Simulation summary

compound & symmetry & theory & unit cell volume [Å³] & number of formula units Z & volume per atom [Å³] \\
\hline
MnNi2Ge2 & Cmcm & PBE & 283.7 & 4 & 14.19 \\